First-principles data

- C1 In1 Ti2 (P6$_{3}$/mmc, hexagonal): linear response in r2SCAN λ$_{ep}$ (r2SCAN) 0.13